* BaF2(111) (Fm-3m) on top of Li3P(10-10) (P63/mmc): r2SCAN+rVV10 with HSE06 band edges VBO (film relative to the substrate) -5.79 eV, CBO (film relative to the substrate) 1.76 eV
* tetragonal BaMg2ZnIn (I4mm): r²SCAN modulus of rigidity (G) 18.9 GPa, Young's modulus 48.1 GPa, Poisson coefficient 0.27, crystal density 4.34 g/cc, K 35.4 GPa, universal anisotropy index A^U 0.76
* triclinic AcCuOsO6 (P1): r²SCAN total magnetic moment per atom 0.0 μ_B/atom
* tetragonal Sr2PtCoSi2 (P-4m2), under biaxial strain of -1.6% in the (001) plane: MACE-MPA-0 (machine-learned potential) (remark: doubtful: it relaxed to a cell whose proportions differ from the given one's by over 8%) average volume per atom 24 Å^3/atom